Simulation summary

| compound | space group | method | remark | result |
|---|---|---|---|---|
| WMoRu5Ir | Amm2 | SevenNet-0 (machine-learned potential) | - | unit cell volume (16 atoms) 231.0 Å³ |
| ZrGeO4 | P21 | DFT (LDA) | - | unit cell volume (Z = 2) 124.2 Å³ |
| Hf8Zr4AlGa3 | Fmm2 | DFT (LDA) | - | unit-cell volume 1242 Å³; number of formula units Z 4 |
| Co7TaO12 | R3 | r²SCAN+U | - | conventional cell volume (hexagonal axes) 592.8 Å³; number of atoms in the cell 60 |
| Ca2Ni2Ge | Fdd2 | DFT-PBE | - | unit-cell volume 775.6 Å³; number of atoms in the cell 40 |
| Ta2RuCoNi4 | Cmmm | DFT-r2SCAN | - | unit cell volume (16 atoms) 198.0 Å³ |
| β-Si3N4 | P63/m | PBE+D3 | - | cell volume 148.7 Å³; number of formula units Z 2 |
| BaAgInP2 | C2/m | r²SCAN+rVV10 | - | conventional cell volume 522.8 Å³; number of formula units Z 4 |
| PdRuF6 | R-3 | r²SCAN+rVV10 | - | conventional cell volume (hexagonal axes, 24 atoms) 303.6 Å³ |
| ZrHf2O6 | C222 | MACE-MPA-0 (machine-learned potential) | - | volume of the unit cell 458.6 Å³; number of formula units Z 2 |
| Nb2MoAl | Ama2 | DFT-PBEsol | - | conventional cell volume 260.2 Å³; number of atoms in the cell 16 |
| M'-type YTaO4 | - | PET-OMAD-S (machine-learned potential) | - | cell volume V 145.2 Å³; number of formula units Z 2; volume per atom 12.10 Å³ |
| Rb2KAg3Sb2 | R-3m | DFT-PBEsol | - | volume of the conventional unit cell (hexagonal axes) 767.6 Å³; number of formula units Z 3 |
| In3AlPNSb2 | Pm | HSE12s | - | conventional cell volume (8 atoms) 197.6 Å³ |
| Zn3AsBrCl2 | Pm | WC | - | cell volume 176.9 Å³; number of formula units Z 1; volume per atom 25.27 Å³ |
| LiZnGaO3 | C222 | DFT-HSE06 | - | unit cell volume (24 atoms) 266.4 Å³ |
| BaAg2SnF8 | P2/m | DFT-r2SCAN | - | unit-cell volume 192.4 Å³; number of formula units Z 1; volume per atom 16.03 Å³ |
| ZnInPO | Pmc21 | MACE-MPA-0 (machine-learned potential) | - | unit-cell volume (8 atoms) 146.7 Å³ |
| BaTa2S4 | P212121 | r²SCAN+rVV10 | - | cell volume (Z = 4) 611.5 Å³ |
| Ce2NiN2 | I4/mmm | DFT-r2SCAN | - | volume of the unit cell 151.2 Å³; number of atoms in the cell 10; volume per atom 15.12 Å³ |
| AgCN | R3m | DFT (LDA) | doubtful: it relaxed to a cell whose proportions differ from the given one's by over 8% | volume of the unit cell (hexagonal axes) 143.6 Å³; number of atoms in the cell 9 |
| PmCdF5 | P-1 | r²SCAN+rVV10 | - | unit cell volume (Z = 6) 530.5 Å³ |
| PtAu3 | C2/m | EAM (force field) | - | conventional cell volume 132.1 Å³; number of atoms in the cell 8 |
| AlB3As4 | Amm2 | rVV10 | - | volume of the conventional unit cell 670.0 Å³; number of atoms in the cell 32 |
| TiW3 | Immm | DFT-r2SCAN | - | unit cell volume 126.7 Å³; number of formula units Z 2 |
| NaCmSe2 | R-3m | r²SCAN+rVV10 | - | unit cell volume (hexagonal axes, 12 atoms) 314.2 Å³ |
| ScInAlGaO6 | R3 | PET-OMat-S+D3(BJ) (machine-learned potential) | - | conventional cell volume (hexagonal axes) 322.1 Å³; number of formula units Z 3 |
| SrPbBrCl3 | Pmm2 | DFT-PBEsol | - | volume of the conventional unit cell (6 atoms) 172.7 Å³; volume per atom 28.78 Å³ |
| Pb6S2TeSe3 | Amm2 | DFT-PBEsol | - | unit cell volume 682.9 Å³; number of formula units Z 2; volume per atom 28.45 Å³ |
| ZnAl2GeO6 | R3 | DFT-PBEsol | - | cell volume V (hexagonal axes) 274.7 Å³; number of formula units Z 3 |
| CaCoGe3 | Cmmm | DFT-r2SCAN | - | volume of the conventional unit cell (20 atoms) 369.0 Å³; volume per atom 18.45 Å³ |
| Cu2CdGeS2Se2 | Fmm2 | DFT-r2SCAN | - | volume of the conventional unit cell (32 atoms) 683.8 Å³ |